First-principles data

Calculations on Rb$_{2}$SiF$_{2}$Cl$_{4}$ (space group C2/m, no. 12) with AM05 yield a unit cell volume (18 atoms) of 440.3 Å³.
With DFT (r2SCAN), we obtain for PoSe$_{3}$ (space group Im$\bar{3}$m, no. 229) a conventional cell volume (8 atoms) of 207.8 Å³ and a volume per atom of 25.98 Å³.
With EAM (force field), we obtain for Ti$_{5}$Mo$_{4}$Co (space group P4/mmm, no. 123) a cell volume (Z = 1) of 160.6 Å³.
With SevenNet-0 (machine-learned potential), we obtain for Hf$_{2}$Zr$_{3}$Rh (space group R$\bar{3}$m, no. 166) a unit cell volume (hexagonal axes) of 387.0 Å³, a number of atoms in the cell of 18 and a volume per atom of 21.50 Å³.
With r2SCAN+rVV10, we obtain for CoIn6Bi2 (space group P-62m) a unit cell volume of 225.5 Å³ and a number of atoms in the cell of 9.
With PET-OMat-S (machine-learned potential), we obtain for MgZn$_{3}$Cd$_{6}$In$_{6}$ (space group P1, no. 1) a conventional cell volume of 375.3 Å³ and a number of formula units Z of 1.
Calculations on hexagonal Y-Mn-Al compound YMn2Al3 (space group P6/mmm, hexagonal) with DFT-LDA yield a unit cell volume (18 atoms) of 287.2 Å³.
Calculations on Nb$_{2}$VCr$_{21}$ (space group C2/m, no. 12) with DFT (r2SCAN) yield a cell volume (Z = 2) of 573.6 Å³ and a volume per atom of 11.95 Å³.